1. Ni on InAs(110): r²SCAN with HSE06 band edges (remark: this method failed a lab check: a barrier's change between two contacts on one III–V crystal; this method failed a lab check: a barrier's change between two nitrides or other such compounds on Si or Ge) φ$_{Bn}$ -0.466 eV, φ$_{Bp}$ 0.715 eV